Computed values

Formula	Symmetry	Functional	E_above_hull [meV atom⁻¹]	E_coh [eV per atom]	Electronic DOS g(E_F) [per eV per atom]	Unenhanced Sommerfeld coefficient γ [mJ/(mol K²)]	Mass per unit volume [g/cc]	Formation energy with SOC [eV per atom]
Pd15Ga4Bi	P4/mmm	DFT-r2SCAN	48	4.17	0.66	31.2	11.41	-0.397